When TiNiSi-type TiPtGe (element: Pt) is calculated with a learned potential, harmonic, on a structure that the potential relaxed and DFT didn't, the ratio of the lowest phonon gap's upper edge to its lower (1 if there is no gap) by a learned potential is 1.07, the zero-point energy by a learned potential is 33.8 meV per atom, the vibrational entropy at 298 K by a learned potential is 94.8 J/(mol K), the mean frequency of Pt's vibrations by a learned potential is 118 cm⁻¹ and the root-mean-square displacement of Pt along one axis at 298 K by a learned potential is 0.066 Å.
When Zr$_2$GaN in P6$_3$/mmc, hexagonal (element: Ga) is calculated with a learned potential, harmonic, on a structure that the potential relaxed and DFT didn't, the ratio of the lowest phonon gap's upper edge to its lower (1 if there is no gap) by a learned potential is 1.72, the zero-point energy by a learned potential is 48.3 meV per atom, the vibrational entropy at 298 K by a learned potential is 103.2 J/(mol K), the mean frequency of Ga's vibrations by a learned potential is 137 cm⁻¹ and the root-mean-square displacement of Ga along one axis at 298 K by a learned potential is 0.094 Å.
When Sr$_2$NiWO$_6$ in I4/m, tetragonal is calculated with a learned potential, harmonic, on a structure that the potential relaxed and DFT didn't, the ratio of the lowest phonon gap's upper edge to its lower (1 if there is no gap) by a learned potential is 1.24, the zero-point energy by a learned potential is 61.0 meV per atom and the vibrational entropy at 298 K by a learned potential is 224 J/(mol K).
When Ba$_4$HfO$_6$ in R$\bar{3}$c, rhombohedral is calculated with a learned potential, harmonic, on a structure that the potential relaxed and DFT didn't, the ratio of the lowest phonon gap's upper edge to its lower (1 if there is no gap) by a learned potential is 1.08, the zero-point energy by a learned potential is 43.9 meV per atom and the vibrational entropy at 298 K by a learned potential is 319 J/(mol K).
When Ba$_3$FeWN$_5$ in C2/m, monoclinic is calculated with PET-OMat, harmonic, on a structure that the potential relaxed and DFT didn't, the ratio of the lowest phonon gap's upper edge to its lower (1 if there is no gap) by a learned potential is 1.05, the zero-point energy by a learned potential is 51.5 meV per atom and the vibrational entropy at 298 K by a learned potential is 289 J/(mol K).
When Ca2Y2O5 in Cmcm is calculated with PET-MAD, harmonic, on a structure that the potential relaxed and DFT didn't, the ratio of the lowest phonon gap's upper edge to its lower (1 if there is no gap) by a learned potential is 1, the zero-point energy by a learned potential is 55.1 meV per atom and the vibrational entropy at 298 K by a learned potential is 189.9 J/(mol K).
When ordered ZnSe$_{0.2}$S$_{0.8}$ in I$\bar{4}$, tetragonal is calculated with a learned potential, harmonic, on a structure that the potential relaxed and DFT didn't, the ratio of the lowest phonon gap's upper edge to its lower (1 if there is no gap) by a learned potential is 1.23, the zero-point energy by a learned potential is 38.3 meV per atom and the vibrational entropy at 298 K by a learned potential is 60.4 J/(mol K).
When Zn$_2$MoO$_5$ in C2/m, monoclinic is calculated with PET-MAD, harmonic, on a structure that the potential relaxed and DFT didn't, the ratio of the lowest phonon gap's upper edge to its lower (1 if there is no gap) by a learned potential is 1.13, the zero-point energy by a learned potential is 63.2 meV per atom and the vibrational entropy at 298 K by a learned potential is 192.0 J/(mol K).
We ran a learned potential, harmonic, on a structure that the potential relaxed and DFT didn't on Ba24MnZr5O36 in P-3 and found that its ratio of the lowest phonon gap's upper edge to its lower (1 if there is no gap) by a learned potential is 1.03, its zero-point energy by a learned potential is 44.8 meV per atom and its vibrational entropy at 298 K by a learned potential is 1861 J/(mol K).
When YScO$_3$ in R$\bar{3}$, rhombohedral is calculated with a learned potential, harmonic, on a structure that the potential relaxed and DFT didn't, the ratio of the lowest phonon gap's upper edge to its lower (1 if there is no gap) by a learned potential is 1, the zero-point energy by a learned potential is 65.1 meV per atom and the vibrational entropy at 298 K by a learned potential is 89.5 J/(mol K).
We ran a learned potential, harmonic, on a structure that the potential relaxed and DFT didn't on V$_3$Mo$_3$Si$_2$ in R32, rhombohedral and found that its ratio of the lowest phonon gap's upper edge to its lower (1 if there is no gap) by a learned potential is 1.07, its zero-point energy by a learned potential is 46.8 meV per atom and its vibrational entropy at 298 K by a learned potential is 183.2 J/(mol K).
When TiIrGe in Pnma, orthorhombic (element: Ir) is calculated with a learned potential, harmonic, on a structure that the potential relaxed and DFT didn't, the ratio of the lowest phonon gap's upper edge to its lower (1 if there is no gap) by a learned potential is 1, the zero-point energy by a learned potential is 33.9 meV per atom, the vibrational entropy at 298 K by a learned potential is 95.1 J/(mol K), the mean frequency of Ir's vibrations by a learned potential is 128 cm⁻¹ and the root-mean-square displacement of Ir along one axis at 298 K by a learned potential is 0.064 Å.